Simulation summary

crystal, space group, system, theory, remark, result
RhSn3, Cmce, spin-orbit: if heavy, "Eliashberg theory (on r2SCAN's linear response, with PBEsol's spin-orbit correction)", -, "coherence length without defects in r2SCAN, with any correction for spin-orbit coupling 3105 nm; product of λ and the phonons' mean square energy in r2SCAN, with any correction for spin-orbit coupling 64 meV²"
Sn8Eu3Ca, P-3m1, -, DFT-r2SCAN, -, net moment 1.76 μB/atom
Cd3O2S, Cc, "Mn incorporated on the Cd sublattice, site 4a at 0.06 0.23 0.51", r2SCAN with HSE06 band edges, -, zero phonon line (electron capture at charge +2) 0.70 eV; relaxation energy (electron capture at charge +2) 0.82 eV; mean phonon energy (electron capture at charge +2) 51 meV; classical barrier to nonradiative capture (electron capture at charge +2) 0.00 eV
Zn2YCa, P4/mmm, -, DFT-r2SCAN, -, permittivity at 633 nm (ε1) 0.58; permittivity at 633 nm (ε2) 12
Fe2TbGe2, I4/mmm, -, DFT-r2SCAN, -, reflectance (450 nm) 42 %; reflectance (550 nm) 45 %; reflectance (633 nm) 51 %; reflectance (650 nm) 52 %
NH6FeP2O6, P6_3mc, -, r2SCAN+U+rVV10, -, mean Bader basin volume (N) 15.2 Å³; mean Bader basin volume (H) 4.7 Å³; mean Bader basin volume (Fe) 7.4 Å³; mean Bader basin volume (P) 3.7 Å³; mean Bader basin volume (O) 15.6 Å³
Cs2Cu2ZrTe4, P1, -, DFT-HSE06, doubtful: it includes the strain energy of another functional's geometry, energy relative to the C222 order with 100% unlike pairs 111.9 meV/atom
Bi2BaO6, P-31m, "(10-10) face, half a layer of BaO2 termination above Bi, from the bulk band edges", DFT-r2SCAN, -, surface electron affinity 4.85 eV
C12H12CuN2O8, P-1, -, r2SCAN+rVV10 shifted to the HSE06 gap, -, onset of direct absorption at 1 per μm 4.93 eV; calculated onset above band gap 0.87 eV; onset of direct absorption at 10 per μm 5.74 eV; direct absorption at 589 nm 0.00 per μm; efficiency of an ideal solar cell 0.5 μm thick by direct absorption 0.0 %
BaLaCoNbO6, P1, -, r2SCAN+U, -, bulk over shear modulus 2.31; longitudinal sound speed 5.95 km/s; transverse sound speed 3.11 km/s; mean sound speed 3.48 km/s; Debye temperature 438 K; minimum lattice thermal conductivity 1.2 W/(m K)
TiZrN, Pmmn, -, DFT-r2SCAN, -, calculated band gap 0.00 eV
Nd3NiAlS7, P63, -, r2SCAN and HSE06, -, strongest infrared line 206 cm-1; strongest infrared line's intensity 937 km/mol; total infrared intensity 5618 km/mol; highest polar longitudinal frequency 495 cm-1
Rb2NaNbS4, P-1, -, r2SCAN+rVV10, -, mean electron mass 2.20 m_e
AlCrGa2O6, R3, -, DD-RSH-CAM, -, net moment 0.30 μB/atom
In2Rh2Ca3, Pbcm, -, DFT-r2SCAN, -, states at the Fermi level 0.52 per eV per atom
tetradymite Bi2Te2S, -, +2.4% shear strain between [11-20] and [0001], rev-vdW-DF2, -, lowest optical phonon at the zone centre (negative if imaginary) 37.51 cm⁻¹
Tl2Li2STe3, C2, +0.5% biaxial strain in the (001) plane, DFT-r2SCAN, -, lowest optical phonon at the zone centre (negative if imaginary) 39.63 cm⁻¹
Zn3NiHf4, P4/mmm, -, DFT-r2SCAN, -, plasma frequency 2.58 eV; rms Fermi velocity 2.99 ×10⁵ m/s; resistivity times mean free path 24.5 ×10⁻¹⁶ Ω m²; lowest plasma frequency 1.21 eV; highest plasma frequency 3.05 eV; resistivity times mean free path along best axis 17.8 ×10⁻¹⁶ Ω m²
Al4Zr9O3, P6_3/mmc, -, DFT-r2SCAN, -, colour CIELAB (L*) 77; colour CIELAB (a*) 0.00; colour CIELAB (b*) 1; colour CIELAB (C*) 1
Ga5InMg7, Imm2, -, DFT-r2SCAN, -, electrons outside the atoms per formula unit 0.14
BiSr2BaNa3Sb2, Amm2, -, r2SCAN+rVV10, -, mean Bader basin volume (Na) 10.7 Å³; mean Bader basin volume (Ba) 31.6 Å³; mean Bader basin volume (Sr) 23.4 Å³; mean Bader basin volume (Bi) 67.4 Å³; mean Bader basin volume (Sb) 59.7 Å³
CuYTeS, P2_1/c, -, DFT-r2SCAN, -, mean electron mass 0.49 m_e
Ti4CN, P2_1/c, -, DFT-r2SCAN, "metallic, and in good metals electrons carry most of the heat", electronic thermal conductivity by Wiedemann Franz at 300 K 25 W/(m K); bulk over shear modulus 1.61; longitudinal sound speed 8.88 km/s; transverse sound speed 5.18 km/s; mean sound speed 5.75 km/s; Debye temperature 733 K; minimum lattice thermal conductivity 2.0 W/(m K)
NaKRbBP2, C2/m, -, r2SCAN+SOC, -, r2SCAN gap with the coupling 2.19 eV
Li4Ba, P63/mmc, -, DFT-r2SCAN, -, plasma energy 2.7 eV; root mean square Fermi speed 0.38 ×10⁶ m/s; states of both spins at Fermi level 0.59 per eV per atom; electron phonon coupling lambda 0.31; transport electron phonon coupling 0.32; phonon energy below which half of the transport coupling lies 17 meV
TaGaSrO5, C2/c, Ga antisite on the Sr site, r2SCAN with HSE06 band edges, -, emission width at 300 K (hole capture at charge -1) 0.75 eV
SnCd2GeP4, I-4, "Sb incorporated on the Sn sublattice, in the growth that favours it most", r2SCAN with HSE06 band edges, -, formation energy with Fermi level at valence band top (charge +1) 0.19 eV; formation energy with Fermi level at valence band top (charge 0) 1.46 eV; formation energy with Fermi level at valence band top (charge -1) 2.97 eV
w-aluminum nitride, -, C–B complex (C_N–B_Al), DFT-HSE06, -, transition level above valence band (+2/0) 1.13 eV; transition level below conduction band (+2/0) 4.47 eV; transition level above valence band (0/-1) 2.00 eV; transition level below conduction band (0/-1) 3.60 eV
Pt9RhMn2, P4/mmm, -, DFT-r2SCAN, -, elastic constant (C11) 328 GPa; elastic constant (C12) 194 GPa; elastic constant (C13) 191 GPa; elastic constant (C33) 326 GPa; elastic constant (C44) 110 GPa; elastic constant (C66) 108 GPa
InIr2Sc6, Immm, -, DFT-r2SCAN, -, reflectance (450 nm) 47 %; reflectance (550 nm) 50 %; reflectance (633 nm) 54 %; reflectance (650 nm) 54 %
NiCo2Ti3P6O24, R3, -, r2SCAN+U shifted to the HSE06 gap, -, onset of direct absorption at 1 per μm 3.78 eV; calculated onset above band gap 0.19 eV; onset of direct absorption at 10 per μm 4.22 eV; direct absorption at 589 nm 0.00 per μm; efficiency of an ideal solar cell 0.5 μm thick by direct absorption 0.4 %
Mn3Ge5, P-4n2, dilute Ni solute, DFT-r2SCAN, -, heat of solution of Ni -0.33 eV; heat of solution of Ni at saturation 0.36 eV; change of volume by one atom of Ni -3.3 Å³